Calculated properties

r2SCAN predicts that Pb2Ti3O8 in C2/m ((010) biaxial strain, ε = +0.5%) has a longest distance from Pb to its first shell of neighbours of 2.349 Å and a strain normal to the (010) plane of -0.270 %.